Computed values

| Crystal | Symmetry | Functional | Result |
|---|---|---|---|
| Ti4MoC5 | I4/m, #87 | r²SCAN | conventional cell volume 202.2 Å³; number of formula units Z 2 |
| Li2MgI4 | P-1, #2 | HSE | conventional cell volume (14 atoms) 428.2 Å³; volume per atom 30.59 Å³ |
| ZnInAlSe3Te | P1 | r²SCAN | conventional cell volume (7 atoms) 192.2 Å³ |
| ZnInGaSnN4 | Pm | LDA+U | conventional cell volume (Z = 1) 103.7 Å³ |
| Ba2Sr2SnS5 | Cm, #8 | r²SCAN | conventional cell volume (Z = 2) 590.9 Å³ |
| CaDy3Ni6P6O2 | Pmma, #51 | r²SCAN | conventional cell volume (36 atoms) 526.3 Å³ |
| Bi2FeInO6 | Pc, #7 | r²SCAN+U | conventional cell volume 266.4 Å³; number of formula units Z 2; volume per atom 13.32 Å³ |
| Sc2BiS | Pmmn, #59 | r²SCAN | conventional cell volume 180.5 Å³; number of atoms in the cell 8 |
| Sr2ZrGeS6 | P-3m1, #164 | GGA-PBE | conventional cell volume (Z = 1) 238.2 Å³ |
| URhGa | P-62m | GGA-PBEsol | conventional cell volume (9 atoms) 159.8 Å³ |
| Cs4HfZrIBr11 | Cm, #8 | PET-OMat-S+D3(BJ) (machine-learned potential) | conventional cell volume (36 atoms) 1319 Å³ |
| ZrRhAs | F-43m, #216 | mBEEF | conventional cell volume (12 atoms) 219.9 Å³ |
| rock-salt ThC | Fm-3m | GGA-PBEsol | conventional cell volume (Z = 4) 148.4 Å³ |
| GaInN2 | P3m1, #156 | GGA-PBEsol | conventional cell volume 107.2 Å³; number of atoms in the cell 8 |
| LiTiCoSn | F-43m, #216 | r²SCAN | conventional cell volume 223.2 Å³; number of atoms in the cell 16 |
| KScTe2 | R-3m | r²SCAN+rVV10 | conventional cell volume (hexagonal axes) 383.3 Å³; number of atoms in the cell 12; volume per atom 31.94 Å³ |
| ScWP | Pnma, #62 | r²SCAN | conventional cell volume (Z = 4) 189.5 Å³ |
| Rh6Zn3Al2Ga | Cmmm, #65 | GGA-PBEsol | conventional cell volume (Z = 2) 315.2 Å³ |
| BeCdGeTe4 | I-4 | HSE | conventional cell volume 427.6 Å³; number of atoms in the cell 14 |
| InGaMgO4 | R3m, #160 | GGA-PBE | conventional cell volume (hexagonal axes) 253.6 Å³; number of formula units Z 3; volume per atom 12.08 Å³ |
| Ge3Si2C | P3m1, #156 | PET-OMAD-S (machine-learned potential) | conventional cell volume 215.9 Å³; number of formula units Z 2 |
| BaMg2O3 | Immm | WC | conventional cell volume (12 atoms) 159.9 Å³; volume per atom 13.32 Å³ |
| Li2ScAlO4 | I-42m, #121 | r²SCAN | conventional cell volume (16 atoms) 173.3 Å³; volume per atom 10.83 Å³ |
| Sr4SbAsBr2 | P2/m, #10 | r²SCAN+rVV10 | conventional cell volume (Z = 1) 275.0 Å³ |